Simulation summary

MnAs2S4 in C2/m, No. 12, 300 K by r²SCAN+rVV10 -> median speed (heat carriers along the best direction) 2.0 km/s, median lifetime (heat carriers along the best direction) 3.6 ps
GdBe2B4O8(BO3) in Pna21 by r²SCAN -> magnetisation 0.44 T